Computed values

| Crystal | Space group | Case | Functional | Result |
|---|---|---|---|---|
| monoclinic Nb2O5 | C2/m | under uniaxial strain of +2% in the [001] direction | PBEsol | energy relative to the unstrained cell 0.205 meV/atom; uniaxial stress, positive in tension 0.185 GPa |
| cubic ZrAuAl | F-43m | biaxially strained by +1% in the (001) plane | PET-OMat-S (machine-learned potential) | energy relative to the unstrained cell 2.136 meV/atom; mean in-plane stress, positive in tension 1.620 GPa |
| Nb3MoRu2 | P4/mmm | +1.5% uniaxial strain along [001] | revTPSS | energy relative to the unstrained cell 2.908 meV/atom; uniaxial stress, positive in tension 4.103 GPa |
| tetragonal Ba2SeH2 | I4/mmm | under uniaxial strain of -0.8% in the [100] direction | PBEsol | energy relative to the unstrained cell 0.375 meV/atom; uniaxial stress, positive in tension -0.578 GPa |